Simulation summary

[HSE06 with spin–orbit coupling] vacancy-ordered double perovskite Cs2TeBr6, hole-type charge carriers: Seebeck coefficient at 600 K (doping 1e+18 per cm³) = 735 μV/K, Seebeck coefficient at 600 K (doping 1e+19 per cm³) = 536 μV/K, Seebeck coefficient at 600 K (doping 1e+20 per cm³) = 337 μV/K, Seebeck coefficient at 600 K (doping 1e+21 per cm³) = 132 μV/K
[r²SCAN with spin–orbit coupling] NaSbP2S6 (space group P21), hole-type charge carriers: Seebeck coefficient at 600 K (doping 1e+18 per cm³) = 703 μV/K, Seebeck coefficient at 600 K (doping 1e+19 per cm³) = 505 μV/K, Seebeck coefficient at 600 K (doping 1e+20 per cm³) = 310 μV/K, Seebeck coefficient at 600 K (doping 1e+21 per cm³) = 135 μV/K
[r²SCAN with spin–orbit coupling] Cu2CdSnTe2S2 (space group Fmm2), hole-type charge carriers (remark: The undoped crystal's own electrons and holes change the coefficient by 10 μV/K or more up to 10¹⁹ per cm³ at 300 K, up to 10²⁰ at 600 K and up to 10²⁰ at 900 K, and the second set's often at heavier doping and lower temperature too. Those values, of which some even have their sign reversed, hang on the gap, and on giving electrons and holes the same relaxation time. r2SCAN usually makes a gap too narrow. HSE06 gives these bands a gap of 0.53 eV): Seebeck coefficient at 300 K (doping 1e+18 per cm³) = -27 μV/K, Seebeck coefficient at 300 K (doping 1e+19 per cm³) = 206 μV/K, Seebeck coefficient at 300 K (doping 1e+20 per cm³) = 120 μV/K, Seebeck coefficient at 300 K (doping 1e+21 per cm³) = 64 μV/K
[r²SCAN+rVV10] BaGa2Te4 (space group Cccm), at 600 K: lattice thermal conductivity = 0.90 W/(m K), isotopically pure lattice thermal conductivity = 0.90 W/(m K), lattice thermal conductivity in 100 nm grains = 0.73 W/(m K), lattice thermal diffusivity = 0.76 mm²/s, isochoric heat capacity = 1.18 MJ/(m³ K), heat capacity weighted anharmonic linewidth percent of frequency = 3.3
[r2SCAN meta-GGA] Mg2NiPdAs2 (space group Ibam): elastic constant (C44) = 41.6 GPa, elastic constant (C55) = 45.3 GPa, elastic constant (C66) = 42.1 GPa
[r²SCAN+rVV10] La2TeS2 (space group P-3m1): formation energy = -2.34 eV per atom
[r2SCAN meta-GGA] YFe4B (space group P6/mmm): reflectance (450 nm) = 53 %, reflectance (550 nm) = 56 %, reflectance (633 nm) = 58 %, reflectance (650 nm) = 59 %
[r2SCAN meta-GGA] KHg2 (space group Imma): mean Bader charge (K) = 0.76 e, mean Bader charge (Hg) = -0.38 e